cubic Sc2O3 (space group Ia-3), F on O's site next to F on O's site by PBE0 -> binding energy Eb (> 0 is attractive) for F_O^{+1} + F_O^{+1} ⇌ (F_O-F_O)^{+2} -0.24 eV, binding energy Eb (> 0 is attractive) for F_O^{0} + F_O^{0} ⇌ (F_O-F_O)^{0} 0.33 eV, binding energy Eb (> 0 is attractive) for F_O^{-1} + F_O^{0} ⇌ (F_O-F_O)^{-1} 0.30 eV, binding energy Eb (> 0 is attractive) for F_O^{-1} + F_O^{-1} ⇌ (F_O-F_O)^{-2} 0.04 eV
LuRh2Tl (space group Fm-3m) by r2SCAN -> bulk elastic modulus 150 GPa
silver magnesium indium selenide (AgMg2InSe4) (space group I-42m, #121), V_Se^{0} center, Se-rich conditions by r²SCAN+rVV10 -> formation energy of the unrelaxed defect 3.98 eV, change in total magnetic moment 0.0 μB
NiAuIn intermetallic (space group Imma, #74) by r2SCAN -> calculated Eg (with SOC) 0.00 eV
SrVSiO5 (space group C2/c) by r²SCAN+U -> hole effective mass at 7° from the a* axis 2.2 mₑ, hole effective mass along the b axis 13 mₑ, hole effective mass mh* at 7° from [001] 18 mₑ
nickel vanadium telluride (NiVTe2) (space group Cmce, #64) by r²SCAN+rVV10 -> mean Bader charge on nickel atoms -0.26 e, mean Bader charge on vanadium atoms 1.09 e, mean Bader charge on tellurium atoms -0.42 e
copper titanium telluride (Cu2TiTe3) (space group C2/m, #12) by r2SCAN -> calculated electronic band gap 0.0 eV
KVBr4Cl2 (space group I-4m2, #119) by r²SCANh -> calculated electronic band gap 1.3 eV
lanthanum platinum aluminum silicide (La2Pt4AlSi3) (space group P-4m2, #115) by r2SCAN -> minimum Pt–Si interatomic distance 2.45 Å, minimum Pt–Al interatomic distance 2.51 Å, minimum La–Pt interatomic distance 3.26 Å
P4mm PbTiO3 (100) with a P63/mmc Ti (10-11) overlayer by r²SCAN+rVV10 (remark: this method failed a lab check: work of separation) -> work of separation 3.46 J/m^2
thallium gallium oxide (TlGa3O6) (space group Pna21, #33) by r²SCAN+rVV10 -> bulk elastic modulus 158 GPa
ScAg2Sn (space group Pmmn) by r2SCAN -> scandium electric field gradient (Vzz) -1.23 ×10²¹ V/m², EFG asymmetry parameter η at the Sc site 1, absolute value of eQV_zz/h at the scandium nucleus 6.55 MHz, highest NQR transition frequency for Sc 1.25 MHz, silver electric field gradient (Vzz) 3.52 ×10²¹ V/m², EFG asymmetry parameter η at the Ag site 0.27
V4Ge2CN (space group P-3m1, #164) by r2SCAN -> spectral width of the hyperbolic regime 0.00 eV, average imaginary part of the interband relative permittivity (800–2500 nm) 47
lanthanum iridium oxide (La3Ir2O) (space group C2/c, #15) by r2SCAN -> N_5d(EF) of La in states/(eV·La atom) 0.43, N_4f(EF) of La in states/(eV·La atom) 0.049, N_5d(EF) of Ir in states/(eV·Ir atom) 0.24, N_2p(EF) of O in states/(eV·O atom) 0.037
R-3m RbErS2 (10-14) with a Pm-3m FeCo (110) overlayer by r²SCAN+rVV10 (remark: this method failed a lab check: work of separation) -> work of separation 1.33 J/m^2
HfZrPt12In2 intermetallic (space group I4/mmm, #139) by HSE06 -> volume 16 A^3/atom
Ba4N2BrCl (space group R-3m, #166) by r²SCAN+rVV10 -> Ba 5p electron count per atom (filled states) 5.9, occupied Ba 5p band centre relative to the VBM -12.62 eV, N 2p electron count per atom (filled states) 4.8, occupied N 2p band centre relative to the VBM -0.49 eV, Br 4p electron count per atom (filled states) 5.7, occupied Br 4p band centre relative to the VBM -4.14 eV
PbPd2Pa2S6 (space group P-1) by HSE06 -> calculated electronic band gap 1.6 eV
Ga2AlN2P (space group P3m1) by PBEsol -> lowest ω_opt(Γ) (< 0 if imaginary) 86.72 1/cm, phonon-induced electrical resistivity parallel to the basal plane at 300 K 37.36 μΩ cm, e-ph resistivity at 300 K (I ∥ c) 59.38 μΩ cm, electron-phonon mass enhancement parameter λ 0.239, electronic mean free path at T = 300 K 16.79 nm
AgClO4·H2O (space group Pbca, #61) by r²SCAN+rVV10 -> average volume of silver atoms by Bader partitioning 18.9 Å^3, average volume of hydrogen atoms by Bader partitioning 1.8 Å^3, average volume of chlorine atoms by Bader partitioning 5.4 Å^3, average volume of oxygen atoms by Bader partitioning 14.5 Å^3
orthorhombic CaZrO3 (space group Pnma), Zr on Ca's site by HSE06 (remark: further charges may be stable) -> (+1/+2) charge transition level above the VBM 5.24 eV, (+1/+2) charge transition level below the CBM 0.43 eV, (0/+1) charge transition level above the VBM 5.33 eV, donor ionization energy (0/+1) 0.33 eV
CaLa2CoNi intermetallic (space group Pm, #6) by PBEsol -> volume 25 A^3/atom
NaIn(TeO3)2 (space group Pbca, #61) by PBE -> ΔHf -1.3 eV/atom
MgZr2Rh intermetallic (space group P4mm, #99), +1% uniaxial deformation along [110] by PET-OMAD-S (machine-learned potential) -> lowest ω_opt(Γ) (< 0 if imaginary) 119.7 1/cm